Crystal & Space group & Method & Result \\
\hline
Mg$_2$Cd$_5$Se$_2$Te$_5$ & #160 & PET-OMat-S (machine-learned potential) & cell volume (hexagonal axes) 1416 Å³; number of formula units Z 3 \\
YZnON & #156 & DFT (r2SCAN) & unit cell volume (Z = 1) 53.44 Å³; volume per atom 13.36 Å³ \\